| formula | space group | theory | unit cell volume (hexagonal axes, Z = 3) [Å³] |
|---|---|---|---|
| GaAu₃Ag₃Sb | R3m, No. 160 | PBEsol | 435.2 |